First-principles data

calcium peroxide in Immm, no. 71 | vdW-DF2 | lowest optical phonon at the zone centre (negative if imaginary): 217.9 cm⁻¹